r2SCAN+U+rVV10 predicts that monoclinic CoFe2Br8 (C2/m, #12) has an electron effective mass of 17.00 electron masses.
r2SCAN predicts that tetragonal KTcF8 (P4/nmm, #129) has an electron effective mass of 9.40 electron masses.
PBEsol gives tetragonal BaGa2HfO6 (P4/mmm, #123) an electron effective mass of 0.55 electron masses.
r2SCAN predicts that orthorhombic Zn(OH)2 (P2_12_12_1, #19) has an electron effective mass of 0.44 electron masses.
r2SCAN gives orthorhombic CsBePO4 (Pnma, #62) an electron effective mass of 0.50 electron masses.
r2SCAN gives Rb3GdF6 (C2) an electron effective mass of 0.57 electron masses.
r2SCAN predicts that orthorhombic YCuSnS3 (Ama2, #40) has an electron effective mass of 0.87 electron masses.
HSE06 predicts that tetragonal Na2TlNbO4 (I-42m, #121) has an electron effective mass of 0.64 electron masses.
r2SCAN+U gives Sr2CoPdO6 (P-1) an electron effective mass of 7.70 electron masses.
r2SCAN+rVV10 gives orthorhombic CsKLi4Sb2 (Pmm2, #25) an electron effective mass of 0.31 electron masses.
LDA gives tetragonal Cs4NaLi3Se4 (I-42m, #121) an electron effective mass of 0.35 electron masses.
r2SCAN gives orthorhombic Ag2S (Cmcm, #63) an electron effective mass of 0.29 electron masses. Experimentally, Ag2S (P21/c) has an electron mass of 0.2 m_e (300 K).
r2SCAN+rVV10 predicts that monoclinic BN2S2OF7 (P2_1/m, #11) has an electron effective mass of 1.30 electron masses.
r2SCAN+rVV10 gives tetragonal Tc(CO)3(OH)·H2O (I-4, #82) an electron effective mass of 2.50 electron masses.
r2SCAN+U+rVV10 predicts that triclinic V6O5F19 (P1, #1) has an electron effective mass of 8.90 electron masses.
PBEsol+D3 gives C8H32N4O16P4 (I-4) (at 1 GPa) an electron effective mass of 1.10 electron masses.
r2SCAN gives orthorhombic CsNaReH9 (Pnma, #62) an electron effective mass of 2.50 electron masses.
r2SCAN+U predicts that cubic K2CaVF6 (Fm-3m, #225) has an electron effective mass of 0.56 electron masses.
r2SCAN predicts that monoclinic Ag2PdCr2S6 (C2/m, #12) has an electron effective mass of 1.40 electron masses.
r2SCAN gives bytízite (Cu3SbSe3) an electron effective mass of 0.68 electron masses.
PBEsol gives orthorhombic Na2AlF5 (Immm, #71) an electron effective mass of 0.57 electron masses.
r2SCAN gives tetragonal Fr2GaF5 (P4/mmm, #123) an electron effective mass of 0.50 electron masses.
r2SCAN gives CaLu2O4 (Cmcm) an electron effective mass of 0.71 electron masses.
r2SCAN predicts that KHfS2F (P21/m) has an electron effective mass of 0.77 electron masses.